Computed values

compound; space group; functional; result; lab value
ScI3; P63/mmc; r2SCAN+rVV10; "density-of-states mass of the electrons 1.49 mₑ; electron mass in the lightest direction 0.39 mₑ; electron mass in the heaviest direction 3.75 mₑ; electrons' distance to the next band at their edge 0.23 eV; density-of-states mass of the holes 2.20 mₑ; hole mass in the lightest direction 0.67 mₑ"; -
Sb2O3 (diantimony trioxide); Pnma; r²SCAN; "density-of-states mass of the electrons 2.70 mₑ; electron mass in the lightest direction 0.51 mₑ; electron mass in the heaviest direction 4.05 mₑ; electrons' distance to the next band at their edge 0.00 eV; density-of-states mass of the holes 4.07 mₑ; hole mass in the lightest direction 0.43 mₑ"; -
lithium magnesium cadmium phosphide (LiMgCd3P3); Cm; r²SCAN; "density-of-states mass of the electrons 0.11 mₑ; electron mass in the lightest direction 0.10 mₑ; electron mass in the heaviest direction 0.13 mₑ; electrons' distance to the next band at their edge 1.36 eV; density-of-states mass of the holes 0.67 mₑ; hole mass in the lightest direction 0.15 mₑ"; -
Li5AsO5; C2/m; r²SCAN; "density-of-states mass of the electrons 0.65 mₑ; electron mass in the lightest direction 0.50 mₑ; electron mass in the heaviest direction 1.07 mₑ; electrons' distance to the next band at their edge 2.38 eV; density-of-states mass of the holes 14.36 mₑ; hole mass in the lightest direction 1.31 mₑ"; -
Sn4TeSe3; Pm; r²SCAN; "density-of-states mass of the electrons 0.98 mₑ; electron mass in the lightest direction 0.11 mₑ; electron mass in the heaviest direction 0.41 mₑ; electrons' distance to the next band at their edge 0.64 eV; density-of-states mass of the holes 0.99 mₑ; hole mass in the lightest direction 0.16 mₑ"; -
strontium copper scandium telluride (SrCuScTe3); Cmcm; r2SCAN+rVV10; "density-of-states mass of the electrons 0.76 mₑ; electron mass in the lightest direction 0.34 mₑ; electron mass in the heaviest direction 1.30 mₑ; electrons' distance to the next band at their edge 0.36 eV; density-of-states mass of the holes 0.47 mₑ; hole mass in the lightest direction 0.19 mₑ"; -
ZnP4 (zinc tetraphosphide); P41212; r²SCAN; "density-of-states mass of the electrons 2.86 mₑ; electron mass in the lightest direction 1.30 mₑ; electron mass in the heaviest direction 2.10 mₑ; electrons' distance to the next band at their edge 0.14 eV; density-of-states mass of the holes 4.03 mₑ; hole mass in the lightest direction 1.03 mₑ"; -
NbOBr2; C2; r2SCAN+rVV10; "density-of-states mass of the electrons 1.708 mₑ; electron mass in the lightest direction 0.478 mₑ; electron mass in the heaviest direction 11.424 mₑ; electrons' distance to the next band at their edge 0.62 eV; density-of-states mass of the holes 14.472 mₑ; hole mass in the lightest direction 4.925 mₑ"; -
calcium zinc nitride (CaZn2N2); P-3m1; r²SCAN; "density-of-states mass of the electrons 0.16 mₑ; electron mass in the lightest direction 0.17 mₑ; electron mass in the heaviest direction 0.17 mₑ; electrons' distance to the next band at their edge 2.59 eV; density-of-states mass of the holes 1.37 mₑ; hole mass in the lightest direction 0.58 mₑ"; -
3R-molybdenum(IV) selenide; R3m; r2SCAN+D4; "density-of-states mass of the electrons 4.03 mₑ; electrons' least distance to the next band, among the states near their edge 0.71 eV; electron mass in the lightest direction 0.57 mₑ; electron mass in the heaviest direction 3.70 mₑ; electrons' distance to the next band at their edge 1.28 eV; density-of-states mass of the holes 0.91 mₑ"; MoSe2 (P63/mmc): electron mass = 0.8 m_e (monolayer)
InSbSe; P3m1; r2SCAN+rVV10; "density-of-states mass of the electrons 0.07 mₑ; electron mass in the lightest direction 0.03 mₑ; electron mass in the heaviest direction 0.13 mₑ; electrons' distance to the next band at their edge 1.42 eV; density-of-states mass of the holes 0.51 mₑ; hole mass in the lightest direction 0.05 mₑ"; -
Pb2LuSbO6; R3; r²SCAN; "density-of-states mass of the electrons 0.92 mₑ; electron mass in the lightest direction 0.40 mₑ; electron mass in the heaviest direction 0.46 mₑ; electrons' distance to the next band at their edge 1.33 eV; density-of-states mass of the holes 4.91 mₑ; hole mass in the lightest direction 1.30 mₑ"; -
Ba2ThMn2As4; R-3m; r²SCAN; "density-of-states mass of the electrons 2.04 mₑ; electron mass in the lightest direction 0.46 mₑ; electron mass in the heaviest direction 3.19 mₑ; electrons' distance to the next band at their edge 0.87 eV; density-of-states mass of the holes 1.47 mₑ; hole mass in the lightest direction 0.47 mₑ"; -
CsSnI2Cl; Pnma; r2SCAN+rVV10; "density-of-states mass of the electrons 0.90 mₑ; electron mass in the lightest direction 0.45 mₑ; electron mass in the heaviest direction 1.68 mₑ; electrons' distance to the next band at their edge 0.14 eV; density-of-states mass of the holes 3.28 mₑ; hole mass in the lightest direction 0.65 mₑ"; -
BiCdO2I; I4mm; r²SCAN; "density-of-states mass of the electrons 0.48 mₑ; electron mass in the lightest direction 0.22 mₑ; electron mass in the heaviest direction 2.29 mₑ; electrons' distance to the next band at their edge 1.96 eV; density-of-states mass of the holes 5.57 mₑ; hole mass in the lightest direction 0.66 mₑ"; -
defect chalcopyrite CdAl2Te4; I-4; r2SCAN+rVV10; "density-of-states mass of the electrons 0.46 mₑ; electron mass in the lightest direction 0.23 mₑ; electron mass in the heaviest direction 0.58 mₑ; electrons' distance to the next band at their edge 0.43 eV; density-of-states mass of the holes 2.06 mₑ; hole mass in the lightest direction 0.75 mₑ"; -